Simulation summary

Q: What does DFT-r2SCAN give for the MoSi$_{2}$/3C-SiC(110) metal-semiconductor junction?
A: The specific interfacial energy is 2.30 J/m².

Q: What does DFT-r2SCAN give for the CoAl/AlGaSb$_{2}$(001) metal-semiconductor junction?
A: The specific interfacial energy is 1.10 J/m².